Calculated properties

According to PBE, zinc oxide (ZnO) has a unit cell volume (Z = 2) of 49.18 Å³.
According to PET-MAD-S 1.6 (machine-learned potential), GaAlNAs (space group Pmm2) has a volume of the unit cell (4 atoms) of 64.21 Å³.
At the r2SCAN+U level, LaTi3O6 (space group P21/c) shows a conventional cell volume of 967.2 Å³, a number of formula units Z of 8 and a volume per atom of 12.09 Å³.
According to r2SCAN, copper thallium selenide (CuTlSe2) (space group I-42d) has a conventional cell volume of 411.3 Å³, a number of atoms in the cell of 16 and a volume per atom of 25.70 Å³.